{"formula": "Al2S2Te", "sg": "I41md", "xc": "HSE06 hybrid DFT", "unit cell volume (Z = 4) [Å³]": 513.6}
{"formula": "Ga2NP", "sg": "P3m1", "xc": "GGA-PBEsol", "cell volume (4 atoms) [Å³]": 62.08, "volume per atom [Å³]": 15.52}
{"formula": "Ga3AlB2N6", "sg": "Cm", "xc": "DFT-LDA", "volume of the conventional unit cell [Å³]": 299.0, "number of formula units Z": 2}
{"formula": "SmCo4B4", "sg": "P42/n", "xc": "GGA-PBE", "cell volume V [Å³]": 186.7, "number of atoms in the cell": 18, "volume per atom [Å³]": 10.37}
{"formula": "Rb2PdGe2Cl12", "sg": "C2/m", "xc": "r2SCAN+rVV10", "unit-cell volume (34 atoms) [Å³]": 995.2}
{"formula": "rock-salt potassium chloride", "xc": "AFQMC", "volume of the unit cell [Å³]": 241.4, "number of formula units Z": 4}
{"formula": "K2HoWO4(PO4)", "sg": "Ibca", "xc": "r2SCAN meta-GGA", "unit cell volume [Å³]": 1636, "number of atoms in the cell": 104, "volume per atom [Å³]": 15.73}
{"formula": "Li2Pd3B", "sg": "P4332", "xc": "HSE06+D3", "unit cell volume (Z = 4) [Å³]": 294.2}
{"formula": "double perovskite cesium silver indium bromide", "xc": "r2SCAN meta-GGA", "volume of the unit cell (40 atoms) [Å³]": 1355}
{"formula": "CaTe2O5", "sg": "P21/c", "xc": "BLYP", "unit cell volume (32 atoms) [Å³]": 631.7, "volume per atom [Å³]": 19.74}
{"formula": "Hf2O", "sg": "Pnnm", "xc": "r2SCAN+rVV10", "cell volume V [Å³]": 90.60, "number of atoms in the cell": 6}
{"formula": "LiTi3CN3", "sg": "Pmmm", "xc": "r2SCAN meta-GGA", "volume of the unit cell (8 atoms) [Å³]": 75.68}